Computed values

r2SCAN+rVV10 predicts that Cd2Li2AsI3 (P-4m2) has a dimensionless Fröhlich parameter α (electrons) of 0.97, a binding energy of the large electron polaron of 21.2 meV, a ⟨ħω_LO⟩ of 21 meV and an ε_static (polaron model input) of 7.4.
r2SCAN+rVV10 gives silver(I) oxalate (P21/c) a frequency of the lowest-lying optical mode of 37 cm-1, a maximum zone-center phonon frequency with LO-TO splitting of 1665 cm-1, a total hyperbolic bandwidth of 267 cm-1 and a lowest IR-active phonon frequency of 69 cm-1.